r²SCAN+U run on Li2FeP2O7 [P21] finished: formation energy per atom = -2.4 eV per atom
DFT (PBEsol) run on Ir3Zn4 [R-3m] finished: C33 = 265.1 GPa, C44 = 31.70 GPa, Poisson's ratio (Voigt–Reuss–Hill average) = 0.379, polycrystalline P-wave velocity = 4.271 km/s, transverse wave speed c_T in a polycrystalline solid = 1.885 km/s, Debye temperature from elastic constants = 259.0 K
r2SCAN meta-GGA run on MnFe3B4 [Pm] finished: compression modulus = 216 GPa
r²SCAN+rVV10 run on cuprite cuprous oxide (111)/6H silicon carbide (0001)B interface finished: W_sep = 4.41 J/m², shortest nearest-neighbor distance across the interface = 1.87 Å, interface dipole (ID) = -1.57 eV
r2SCAN meta-GGA run on NbAuAl [P63/mmc] finished: calculated VBM–CBM gap = 0.0 eV
HSE06 hybrid DFT run on CdSnAsP(001) [I212121], terminated by a half layer of As, with Sn beneath, from the bulk band edges finished: conduction band minimum below the vacuum level = 4.6 eV
r²SCAN+rVV10 run on In3Te2Se2 [C2/m] finished: modulus of rigidity (G) = 24 GPa, Young modulus = 62 GPa
r2SCAN meta-GGA run on Ti3TcRh2 [P4/mmm] finished: volume per atom = 15 Å^3/atom